GaScO3 (space group R3m) by DFT-PBEsol → volume of the unit cell (hexagonal axes) 173.5 Å³, number of atoms in the cell 15, volume per atom 11.57 Å³